DFT results

monoclinic Ag₂In₂SeTe₃ (No. 5) | r²SCAN+rVV10 | ⟨q_Bader⟩(Ag) 0.19 e | ⟨q_Bader⟩(In) 0.91 e | ⟨q_Bader⟩(Te) -0.49 e | ⟨q_Bader⟩(Se) -0.74 e